Simulation summary

monoclinic La₄RhO₇ [C2/m, no. 12] by r²SCAN -> density ρ 6.89 g/cm³, energy above the lowest-energy combination of other phases 31 meV per atom, atomisation energy per atom 6.61 eV per atom
tetragonal WNi [P4/mmm, no. 123] by r²SCAN -> density ρ 15.40 g/cm³, atomisation energy per atom 6.19 eV per atom, total density of states (TDOS) at E_F 0.821 per eV per atom